{"formula": "Ba2O6TcZr", "sg": "No. 225", "xc": "DFT (r2SCAN)", "θCW [K]": -401}
{"formula": "TaV2Sn", "sg": "P4/mmm", "xc": "DFT (r2SCAN)", "nearest-neighbour Ta–V distance [angstrom]": 2.78, "nearest-neighbour V–Sn distance [angstrom]": 2.78}
{"formula": "Ag2InSbS4", "sg": "Pmn21", "case": "(100) surface, ending in Ag over S", "xc": "r²SCAN+rVV10", "surface energy σ [J m-2]": 0.59}
{"formula": "Ni4PtSc", "sg": "No. 216", "xc": "DFT (r2SCAN)", "stiffness coefficient c11 [GPa]": 310, "stiffness coefficient c12 [GPa]": 134, "stiffness coefficient c44 [GPa]": 98.6}
{"formula": "Hf4In3N3Y2", "sg": "No. 15", "xc": "DFT (r2SCAN)", "mean Bader basin volume V_Bader of Y [Å3]": 15.6, "mean Bader basin volume V_Bader of Hf [Å3]": 14.9, "mean Bader basin volume V_Bader of In [Å3]": 28.3, "mean Bader basin volume V_Bader of N [Å3]": 13.3}
{"formula": "Au3Ba6Ga", "sg": "No. 11", "xc": "DFT (r2SCAN)", "magnetization M [Bohr magnetons per atom]": 0.00}
{"formula": "La4Al13", "sg": "C2/m", "xc": "DFT (r2SCAN)", "(ρλ)_max (worst transport axis) [×10⁻¹⁶ Ω m²]": 47.5}
{"formula": "Lu2O7Ti2", "sg": "No. 4", "xc": "DFT (r2SCAN)", "formation energy relative to the convex hull [meV per atom]": 0.0, "cohesive energy of the solid [eV/atom]": 7.06, "calculated density [g/cm³]": 7.43, "experiment": "Lu2O7Ti2 (Fd-3m): density = 7290 kg/m³"}
{"formula": "C15H10AgN5O4", "sg": "P21", "xc": "r²SCAN+rVV10 shifted to the HSE06 gap", "static index of refraction (electronic only)": 1.87, "ion-clamped dielectric constant": 3.50, "refractive index at 589 nm": 1.95, "long-wavelength birefringence": 0.402, "589 nm birefringence": 0.467, "constringence": 14}
{"formula": "Ag7PSe6", "sg": "P213", "xc": "DFT (r2SCAN)", "modulus of elasticity in shear [GPa]": 13.4, "Young's modulus of elasticity [GPa]": 36.4, "Poisson ratio": 0.36, "calculated density [g/cm³]": 6.59, "hydrostatic bulk modulus [GPa]": 42.4, "universal anisotropy index A^U": 0.10}
{"formula": "Mg2NSb", "sg": "No. 166", "xc": "DFT (r2SCAN)", "real part of the relative permittivity at 633 nm": -0.27, "ε2 at 633 nm": 10}
{"formula": "NdB6", "sg": "Pm-3m", "xc": "DFT (PBE)", "isotropic shear modulus [GPa]": 109, "isotropic modulus of elasticity E [GPa]": 271, "isotropic transverse contraction ratio": 0.242, "c11 [GPa]": 462, "c12 [GPa]": 31.7, "c13 [GPa]": 31.7, "experiment": "C11 = 469 GPa (single crystal, 200 K, ultrasonic), C12 = 73 GPa (single crystal, 200 K, ultrasonic)"}
{"formula": "InAl3P2As2", "sg": "Amm2", "case": "neutral Al vacancy (site 1 of 2), 32-atom cell", "xc": "DFT-LDA", "remark": "doubtful", "net spin magnetic moment per cell [μ_B]": 0.140, "maximum atom-resolved spin moment [μ_B]": 0.030}
{"formula": "FeIr5", "sg": "P2/m", "xc": "DFT (r2SCAN)", "logarithmic derivative of the magnetic moment with respect to volume": 0.76, "hydrostatic bulk modulus [GPa]": 329}
{"formula": "NpAsTe", "sg": "P21/m", "xc": "r²SCAN+rVV10", "Np 6d contribution to N(EF) in states per eV per Np atom": 0.087, "Np 5f contribution to N(EF) in states per eV per Np atom": 0.34, "As 4s contribution to N(EF) in states per eV per As atom": 0.015, "As 4p contribution to N(EF) in states per eV per As atom": 0.16, "Te 5s contribution to N(EF) in states per eV per Te atom": 0.004, "Te 5p contribution to N(EF) in states per eV per Te atom": 0.17}
{"formula": "Ba3Ga4O9", "sg": "No. 2", "case": "electron transport", "xc": "HSE06 with spin–orbit coupling", "thermopower S with 1e+18 carriers/cm³ at 900 K [μV K⁻¹]": -515, "thermopower S with 1e+19 carriers/cm³ at 900 K [μV K⁻¹]": -319, "thermopower S with 1e+20 carriers/cm³ at 900 K [μV K⁻¹]": -141}